Calculations on As in place of Ge at the interface of NiGe(010) on Ge(001) (1.55×10¹⁴ per cm²) with r²SCAN (remark: an idealized interface; this method failed its lab check) yield a ΔE vs. main interface site (Ge site, Ge interior) of 0.79 eV, a substitutional impurity energy in the seventh atomic plane of germanium, referenced to the principal interface site of 0.63 eV, an E(Ge site, 3rd atomic layer of Ge) − E(main interface site) of 0.26 eV, a relative energy when substituting for Ge in the first Ge atomic layer (main interface site = 0) of 0.11 eV, a site energy w.r.t. the main interface site (substituting for Ge, 1st NiGe atomic layer) of 0.00 eV and an E_rel (Ge site, NiGe atomic layer 2, main interface site = 0) of 0.04 eV.